Simulation summary

Within r2SCAN meta-GGA, MoGaO2 in P2/c is found to have a volume of the conventional unit cell of 92.00 Å³ and a number of formula units Z of 2.

ThCoSi2 in Cmcm was studied in r2SCAN meta-GGA, where its volume of the conventional unit cell (Z = 4) equals 275.0 Å³ and its volume per atom equals 17.19 Å³.

Within GGA-PBEsol, CsGeI2Br in Pmmm is found to have a volume of the conventional unit cell (5 atoms) of 186.9 Å³ and a volume per atom of 37.38 Å³.

MoNbB2 in Amm2 was studied in r2SCAN meta-GGA, where its volume of the conventional unit cell equals 86.64 Å³, its number of atoms in the cell equals 8 and its volume per atom equals 10.83 Å³.